DFT results

| Crystal | Space group | Theory | Remark | Result |
|---|---|---|---|---|
| orthorhombic Li2SrPH | Cmcm, no. 63 | PBEsol | - | volume of the unit cell (20 atoms) 315.3 Å³; volume per atom 15.77 Å³ |
| tetragonal RbAc5Te8 | I-4, no. 82 | r2SCAN+rVV10 | - | volume of the unit cell (28 atoms) 1011 Å³ |
| orthorhombic RuOS | Cmmm, no. 65 | MACE-MPA-0 (machine-learned potential) | doubtful: it relaxed to a cell whose proportions differ from the given one's by over 8% | volume of the unit cell 166.7 Å³; number of atoms in the cell 12 |
| trigonal GdAg2CrO4 | P-3m1, no. 164 | r2SCAN+U | - | volume of the unit cell 116.8 Å³; number of formula units Z 1 |
| triclinic Na7AgB4O10 | P1, no. 1 | MACE-MPA-0 (machine-learned potential) | - | volume of the unit cell (22 atoms) 267.1 Å³ |
| trigonal GaAl2P2As | P3m1, no. 156 | PBE | - | volume of the unit cell 130.5 Å³; number of formula units Z 1; volume per atom 21.74 Å³ |
| cadmium germanium phosphide chalcopyrite | - | r²SCAN | - | volume of the unit cell (Z = 4) 359.5 Å³ |
| Na2BaOsH6 | F-43m | r²SCAN | - | volume of the unit cell 490.0 Å³; number of atoms in the cell 40; volume per atom 12.25 Å³ |
| NiAs-type TiSe | P63/mmc | LDA | - | volume of the unit cell (Z = 2) 64.65 Å³ |
| NaTi6Cl16 | P-3m1 | r2SCAN+rVV10 | - | volume of the unit cell 511.8 Å³; number of formula units Z 1 |
| monoclinic Na2HOCl | P2_1/m, no. 11 | r2SCAN+D4 | - | volume of the unit cell 148.9 Å³; number of atoms in the cell 10 |
| ZnO | F-43m | PBEsol | - | volume of the unit cell (Z = 4) 94.26 Å³ |
| hexagonal BaCa2Ag6 | P6/mmm, no. 191 | r²SCAN | - | volume of the unit cell (9 atoms) 228.4 Å³ |
| trigonal Ga2TeSe | P-3m1, no. 164 | MACE-MPA-0+D3(BJ) (machine-learned potential) | - | volume of the unit cell 216.2 Å³; number of atoms in the cell 8 |
| In2SnC | P63/mmc | HISS | - | volume of the unit cell (Z = 2) 155.0 Å³ |
| hexagonal SrCo2Ga3Al6 | P6/mmm, no. 191 | r²SCAN | - | volume of the unit cell (12 atoms) 207.6 Å³; volume per atom 17.30 Å³ |
| rhombohedral AlLaAg2 | R-3m, no. 166 | SCAN+rVV10 | - | volume of the unit cell (hexagonal axes) 269.5 Å³; number of atoms in the cell 12 |
| trigonal CdMg5Te6 | P3m1, no. 156 | PBEsol | - | volume of the unit cell (Z = 1) 402.4 Å³ |
| Sr2Ca2Fe9O17 | C2 | PBE+U | - | volume of the unit cell (Z = 2) 754.8 Å³ |
| B2 AlCo | Pm-3m | PET-OMat-S (machine-learned potential) | - | volume of the unit cell 23.18 Å³; number of formula units Z 1 |
| ZnInGaSe3Te | P1 | PBEsol | - | volume of the unit cell (7 atoms) 187.8 Å³ |
| TaSiC2 | P63mc | PBE | - | volume of the unit cell (Z = 2) 98.84 Å³; volume per atom 12.36 Å³ |
| trigonal AgIrS2 | P-3m1, no. 164 | vdW-DF-cx | - | volume of the unit cell 69.42 Å³; number of formula units Z 1 |
| Cu3SbSe4 | I-42m | PBE | - | volume of the unit cell (16 atoms) 388.2 Å³ |
| orthorhombic InGaAsSb | Pmm2, no. 25 | PBEsol | - | volume of the unit cell 113.6 Å³; number of formula units Z 1 |
| tetragonal ScFeC2 | P4/nmm, no. 129 | HSE06 | doubtful | volume of the unit cell 84.81 Å³; number of atoms in the cell 8; volume per atom 10.60 Å³ |
| rhombohedral GdZnPO | R-3m, no. 166 | MACE-MPA-0 (machine-learned potential) | - | volume of the unit cell (hexagonal axes) 410.9 Å³; number of atoms in the cell 24 |
| hexagonal barium monoxide | P6_3/mmc, no. 194 | HSE06 | - | volume of the unit cell 98.68 Å³; number of formula units Z 2; volume per atom 24.67 Å³ |
| AgNCO | Cmcm | r2SCAN+D4 | - | volume of the unit cell (Z = 4) 236.1 Å³; volume per atom 14.76 Å³ |
| hexagonal Ag3Si | P6_3/mmc, no. 194 | r2SCAN+SOC | - | volume of the unit cell (8 atoms) 133.2 Å³ |
| orthorhombic TaRuNiCu | Pmmm, no. 47 | PBEsol | - | volume of the unit cell 52.09 Å³; number of formula units Z 1 |
| tetragonal ScW | P4/nmm, no. 129 | r²SCAN | - | volume of the unit cell (Z = 22) 895.0 Å³ |